compound	symmetry	system	measured	functional	remark	result
CdMoTeO6	P-421m, #113	antisite Mo on the Te sublattice	-	r2SCAN+rVV10 with HSE06 band edges	further charges may be stable	zero phonon line (hole capture at charge +1) 2.38 eV; relaxation energy (hole capture at charge +1) 0.82 eV; mean phonon energy (hole capture at charge +1) 82 meV; lower bound on the Huang Rhys factor (hole capture at charge +1) 10.0; classical barrier to nonradiative capture (hole capture at charge +1) 0.74 eV; emission peak if radiative (hole capture at charge +1) 1.56 eV
ZrHg2Sb	I-4m2	-0.8% biaxial strain in the (001) plane	-	LDA	-	calculated band gap 0.00 eV
Fe2Pt2Pd5 (100)	C2/m, #12	8.2-Å-thick slab	-	PBEsol	-	calculated band gap 0.00 eV
TlCaYCl6	P-31c, #163	-	-	r2SCAN+rVV10 shifted to the HSE06 gap	-	onset of direct absorption at 1 per μm 5.58 eV; calculated onset above band gap 0.26 eV; onset of direct absorption at 10 per μm 5.74 eV; direct absorption at 589 nm 0.00 per μm; efficiency of an ideal solar cell 0.5 μm thick by direct absorption 0.0 %
HgS	Fddd, #70	-	HgS (β, F-43m): electron mass 0.028 m_e	r2SCAN+rVV10	-	mean electron mass 0.18 m_e
ScGeSi	Cmcm, #63	-	-	r2SCAN+rVV10	-	volume 17.5 Å³/atom
LaRuPdGe2	I-4m2	-	-	r²SCAN	-	shear modulus 65.8 GPa; Young's modulus 167 GPa; Poisson ratio 0.27; density 8.60 g/cm³; hydrostatic bulk modulus 119 GPa; universal anisotropy index 0.47
BiIn12Sb3O28	C2/m, #12	-	-	HSE06	-	energy of formation -1.44 eV/atom
ordered Mg0.5Hg0.5Te	P-4m2, #115	-	-	r2SCAN+rVV10	-	net moment 0.00 μB/atom
AgIn26As26I	R3m	-	-	PBEsol	-	calculated band gap 0.00 eV
FePt5	C2/m	-	-	r²SCAN	-	shear modulus 84.0 GPa; Young's modulus 227 GPa; Poisson ratio 0.35; density 19.1 g/cm³; hydrostatic bulk modulus 251 GPa; universal anisotropy index 0.48
MoMnRhGe	F-43m, #216	-	-	r²SCAN	-	states at the Fermi level 0.43 per eV per atom
K2MnI2Br4	C2/m	-	-	r2SCAN+U+rVV10	-	volume 32.2 Å³/atom
Mg2ZnN2	R-3m	temperature: 300, grain: 20	-	Boltzmann equation in r2SCAN	-	mean lattice thermal conductivity at 300 K by the Boltzmann equation in r2SCAN 38.48 W/(m K); lattice thermal conductivity in its worst direction at 300 K by the Boltzmann equation in r2SCAN 34.99 W/(m K); ratio of the best direction's lattice thermal conductivity to the worst's at 300 K by the Boltzmann equation in r2SCAN 1.30; mean width of the phonons, as a share of their frequency, at 300 K by the Boltzmann equation in r2SCAN 0.64 %; share of the lattice thermal conductivity that is tunnelling between modes at 300 K by the Boltzmann equation in r2SCAN 0.34 %; mean lattice thermal conductivity in r2SCAN at 300 K in grains of 20 nm 8.9 W/(m K)
Sc7Si2Te2	Imm2, #44	-	-	r²SCAN	-	bulk modulus 77 GPa
C6H10CuLi2O11	P-1, #2	-	-	r2SCAN+rVV10 shifted to the HSE06 gap	-	refractive index at 589 nm (perpendicular to the bc plane) 1.44; refractive index at 589 nm (at 15° from b) 1.58; refractive index at 589 nm (at 26° from c) 1.65
non-crystalline Ti0.71Nb0.09Te0.2O2.045	-	-	-	r2SCAN+rVV10	a learned potential made the glass	harmonic heat capacity (500 K) 0.666 J/(g K); harmonic heat capacity (600 K) 0.690 J/(g K)
SrNiSi	P4/nmm, #129	+0.5% (001) biaxial strain	-	HSE06	-	lowest optical phonon at the zone centre (negative if imaginary) 74.30 cm⁻¹
Pnma Fe3C(010) on P42/mnm MgTa2O6(101)	-	-	-	r2SCAN+rVV10	-	shortest distance across 1.94 Å; interface dipole 0.58 eV
Sc(TeO3)F	Pnna	-	-	r2SCAN shifted to the HSE06 gap	-	refractive index at 589 nm (along a) 1.90; refractive index at 589 nm (along b) 1.99; refractive index at 589 nm (along c) 1.95
Ba2SrCl6	P-62m, #189	-	-	r2SCAN+D3(BJ)-ATM	-	static permittivity 9.2
Sr3Pd3In8	Immm	-	-	r²SCAN	-	colour CIELAB (L*) 81; colour CIELAB (a*) 3; colour CIELAB (b*) 0.00; colour CIELAB (C*) 3
LiPrGe	P-62m, #189	-	-	r2SCAN + spin-orbit coupling	The undoped crystal's own electrons and holes change the coefficient by 10 μV/K or more up to 10²⁰ per cm³ at 300 K, up to 10²⁰ at 600 K and up to 10²¹ at 900 K, and the second set's often at heavier doping and lower temperature too. Those values, of which some even have their sign reversed, hang on the overlap, and on giving electrons and holes the same relaxation time. r2SCAN can close a real gap. In the DFT code and without spin-orbit coupling, HSE06 gives these bands no gap	undoped conductivity over relaxation time (a, 300 K) 1.9 ×10¹⁸ per Ω m s; undoped conductivity over relaxation time (a, 600 K) 4.0 ×10¹⁸ per Ω m s; undoped conductivity over relaxation time (a, 900 K) 6.0 ×10¹⁸ per Ω m s; undoped conductivity over relaxation time (c, 300 K) 9.9 ×10¹⁸ per Ω m s; undoped conductivity over relaxation time (c, 600 K) 22 ×10¹⁸ per Ω m s; undoped conductivity over relaxation time (c, 900 K) 35 ×10¹⁸ per Ω m s
La3TaO7(001) on top of CuInS2(110)	-	-	-	r2SCAN+rVV10 with HSE06 band edges	-	valence offset (film less substrate) -2.61 eV; conduction offset (film less substrate) 1.13 eV